Simulation summary

At the r2SCAN + spin-orbit coupling level, conduction-band electrons in ReO3-type ScF<sub>3</sub> shows a S (900 K, doping 1e+18 cm⁻³) of -852 uV/K, a S (900 K, doping 1e+19 cm⁻³) of -653 uV/K, a S (900 K, doping 1e+20 cm⁻³) of -455 uV/K and a S (900 K, doping 1e+21 cm⁻³) of -257 uV/K.